Compound & Space group & Method & Remark & Result \\
\hline
Au$_3$TeSe$_3$Br & R3m, no. 160 & PET-OMat-S (machine-learned potential) & - & conventional cell volume (hexagonal axes, 24 atoms) 730.3 Å³ \\
Li$_3$YF$_6$ & Pmn2$_1$, no. 31 & r2SCAN & - & unit cell volume (20 atoms) 217.0 Å³ \\
Y$_4$InSnO & Cmcm, no. 63 & r2SCAN & - & conventional cell volume 703.4 Å³; number of formula units Z 4 \\
HgHfF$_6$ & R$\bar{3}$, no. 148 & r2SCAN & doubtful: it relaxed to a cell whose proportions differ from the given one's by over 8% & unit cell volume (hexagonal axes, 24 atoms) 379.7 Å³; volume per atom 15.82 Å³ \\
CuTi$_5$TaO$_{13}$ & Cm, no. 8 & HSE06 & - & unit-cell volume (Z = 2) 527.6 Å³ \\
SrBaTi2O6 & Fm-3m & SevenNet-l3i5 (machine-learned potential) & - & cell volume V 508.6 Å³; number of formula units Z 4 \\
SrCa$_2$F$_6$ & C2/m, no. 12 & LDA & - & volume of the unit cell (Z = 2) 241.7 Å³ \\
beta-GeTe & - & WC & - & unit cell volume 207.3 Å³; number of formula units Z 4 \\